Calculated properties

formula	symmetry	theory	result
Al2B2Ru	P4/mbm	optB86b-vdW	volume of the conventional unit cell (Z = 2) 104.1 Å³
MgGeN2 (magnesium germanium nitride)	P3m1	MACE-MPA-0 (machine-learned potential)	volume of the conventional unit cell 49.99 Å³; number of formula units Z 1
URuGa5	P4/mmm	DFT (r2SCAN)	volume of the conventional unit cell (7 atoms) 126.5 Å³; volume per atom 18.07 Å³
Sc3Pd2Sn4	P-6	DFT-PBEsol	volume of the conventional unit cell 186.3 Å³; number of atoms in the cell 9; volume per atom 20.70 Å³
CSiW2	P4/mmm	PET-OMAD-S (machine-learned potential)	volume of the conventional unit cell (4 atoms) 51.63 Å³
BiSb4Tl5	I-4m2	DFT-PBE	volume of the conventional unit cell 799.8 Å³; number of formula units Z 2
HgSe2Zn	P3m1	Stillinger-Weber (force field)	volume of the conventional unit cell (4 atoms) 101.1 Å³
Ba2Sc2Ge2O	I4/mmm	r²SCAN+rVV10	volume of the conventional unit cell (14 atoms) 342.3 Å³
B5CV4	Cmcm	DFT-PBE	volume of the conventional unit cell 334.0 Å³; number of atoms in the cell 40
W2Zr3	I4/mmm	DFT-PBEsol	volume of the conventional unit cell (Z = 2) 190.6 Å³
AlBN2	Cmm2	rev-vdW-DF2	volume of the conventional unit cell 93.88 Å³; number of atoms in the cell 8
Fe6Ge2Si	P-62m	optB88-vdW	volume of the conventional unit cell 110.0 Å³; number of atoms in the cell 9
Ti3V5C3	P4/mmm	DFT (r2SCAN)	volume of the conventional unit cell 132.0 Å³; number of formula units Z 1
Ni3Al	I4/mmm	DFT-PBEsol	volume of the conventional unit cell 87.58 Å³; number of atoms in the cell 8
Li8GeO6	P31m	hybrid DFT (HSE06)	volume of the conventional unit cell 135.6 Å³; number of atoms in the cell 15
BiSb2Te4	R-3m	BEEF-vdW	volume of the conventional unit cell (hexagonal axes) 739.1 Å³; number of formula units Z 3
CuAl2-type iron distannide	-	DFT (r2SCAN)	volume of the conventional unit cell (12 atoms) 230.6 Å³
IrRh4In5	P4/mmm	DFT-PBEsol	volume of the conventional unit cell 162.8 Å³; number of atoms in the cell 10
AlIn2Sc	P4/mmm	DFT-PBEsol	volume of the conventional unit cell 81.00 Å³; number of formula units Z 1
CuGe8Rh7	Cm	DFT (r2SCAN)	volume of the conventional unit cell (Z = 2) 483.8 Å³
Li3O4U	P2/c	DFT-PBEsol	volume of the conventional unit cell 172.4 Å³; number of atoms in the cell 16
HfZrCo4	F-43m	DFT (r2SCAN)	volume of the conventional unit cell 317.2 Å³; number of atoms in the cell 24
AuF3Lu2S2	R-3m	hybrid DFT (HSE06)	volume of the conventional unit cell (hexagonal axes) 467.5 Å³; number of atoms in the cell 24
MnHfBr6	P-31c	r²SCAN+rVV10	volume of the conventional unit cell 472.8 Å³; number of atoms in the cell 16